Computed values

formula, symmetry, case, functional, result, experiment
V2Pd9Ga, P4/mmm, -, r²SCAN, volume 14.6 Å³/atom, -
Ca2MnWO6, R3, -, r2SCAN+U, Neel temperature 5.5 K; mean field temperature 10 K; Curie Weiss temperature -34 K; magnon bandwidth 2.3 meV; fastest magnon speed 1.6 km/s; slowest magnon speed 0.52 km/s, "Ca2MnWO6 (B-site ordered perovskite, P21/c): Néel temperature 16 K"
BaYCuS3, Cmcm, -, r2SCAN+SOC, "undoped Seebeck coefficient (a, 900 K) -452 μV/K; undoped Seebeck coefficient (b, 900 K) -559 μV/K; undoped Seebeck coefficient (c, 900 K) -315 μV/K", -
full-Heusler Rh2MnGe, -, -, HSE06, magnetic moment 1.26 μB/atom, "saturation moment per atom 1.07 μB (L21, spontaneous magnetisation at 4.2 or 5 K)"
Ta3Nb2Ir, Cmmm, iridium-193 Mössbauer spectra, r²SCAN, isomer shift against Ir metal (Ir) 1.18 mm/s, -
TlBiVCl6, P-31c, -, r2SCAN+U+rVV10 shifted to the HSE06 gap, refractive index at long wavelengths 1.95; electronic permittivity 3.80; refractive index at 589 nm 2.01; birefringence at long wavelengths 0.035; birefringence at 589 nm 0.040; Abbe number 19, -
Ca2AmSbO6, Pc, -, r²SCAN, mean Bader basin volume (Ca) 11.6 Å³; mean Bader basin volume (Am) 17.8 Å³; mean Bader basin volume (Sb) 8.8 Å³; mean Bader basin volume (O) 14.0 Å³, -
Li2HfCl6, P-31m, -, HSE06+D3, formation energy -2.07 eV/atom, -